Calculated properties

crystal	space group	functional	width of hyperbolic range [eV]	mean interband ε2 from 800 to 2500 nm
Zn6Pd3La2	P-62m	r2SCAN meta-GGA	0.00	47